r²SCAN predicts that tetragonal Sc3Pd2Ni (space group P4/mmm, no. 123) has a unit cell volume of 102.7 Å³ and a number of formula units Z of 1. r²SCAN predicts that cubic Mg8Rh5 (space group Fd-3m, no. 227) has a unit cell volume (Z = 8) of 1725 Å³ and a volume per atom of 16.59 Å³. PBE0 gives Ag2ZrF7 (space group C2/c) a unit cell volume of 589.6 Å³ and a number of formula units Z of 4. PET-OMat-S (machine-learned potential) gives monoclinic Y6InGa2P3 (space group C2/m, no. 12) a unit-cell volume (24 atoms) of 601.3 Å³. GGA-PBEsol gives tetragonal TiWO5 (space group I4mm, no. 107) a unit cell volume of 242.0 Å³ and a number of formula units Z of 2. r²SCAN predicts that monoclinic Rh2Ga2Ge (space group C2/m, no. 12) has a volume of the unit cell (Z = 2) of 155.4 Å³ and a volume per atom of 15.54 Å³. vdW-DF2 predicts that rhombohedral C3H12GaN (space group R3m, no. 160) has a unit-cell volume (hexagonal axes) of 496.1 Å³ and a number of atoms in the cell of 51. GGA-PBE predicts that D023 HfAl3 has a cell volume V (16 atoms) of 275.9 Å³.